Simulation summary

formula	space group	theory	result
BaCa6O(PO4)4	R-3m	r²SCAN	shear modulus 51.0 GPa; Young's modulus 131 GPa; Poisson's ratio (μ) 0.28; mass density 3.53 g/cc; bulk modulus under hydrostatic loading 98.9 GPa; A^U 0.36
Sc3AlSi2	Cmcm	r²SCAN	shear modulus 65 GPa; Young's modulus 158 GPa
BaCoO2	P3121	r2SCAN+U	shear modulus 31.6 GPa; Young's modulus 84.9 GPa; Poisson's ratio (μ) 0.34; mass density 5.63 g/cc; bulk modulus under hydrostatic loading 90.7 GPa; A^U 0.08
LiLuFeH6	F-43m	r²SCAN	shear modulus 61 GPa; Young's modulus 147 GPa
RbPSe3	P3_121	r2SCAN+rVV10	shear modulus 7.7 GPa; Young's modulus 20.2 GPa; Poisson's ratio (μ) 0.31; mass density 3.95 g/cc; bulk modulus under hydrostatic loading 17.4 GPa; A^U 2.6
Sr3In2(PO4)4	P2_1/c	r²SCAN	shear modulus 36.5 GPa; Young's modulus 86.2 GPa; Poisson's ratio (μ) 0.18; mass density 4.28 g/cc; bulk modulus under hydrostatic loading 37.2 GPa; A^U 1.8
Ti2MoCu	P4/mmm	r²SCAN	shear modulus 40.1 GPa; Young's modulus 111 GPa; Poisson's ratio (μ) 0.38; mass density 7.03 g/cc; bulk modulus under hydrostatic loading 151 GPa; A^U 0.64
ScRhZn11	C2/m	r²SCAN	shear modulus 48.6 GPa; Young's modulus 126 GPa; Poisson's ratio (μ) 0.30; mass density 7.50 g/cc; bulk modulus under hydrostatic loading 106 GPa; A^U 0.48